Compound, Space group, System, Functional, Surface electron affinity [eV]
Na2ThF6 (01-11) surface, P321, "a half layer of F termination above F and F, from the bulk band edges", DFT-HSE06, 1.61
La4Al2O9 (20-1) surface, P21/c, "AlO2 termination above La4O5, from the bulk band edges", DFT-HSE06, 0.27
MoF3 (0001) surface, R-3c, "a half layer of Mo termination above 3 F, from the bulk band edges", DFT-HSE06, 2.99
double perovskite Pb2MgTeO6 (100) surface, Fm-3m, "a half layer of Pb2O2 termination above MgTeO4, from the bulk band edges", DFT-HSE06, 2.67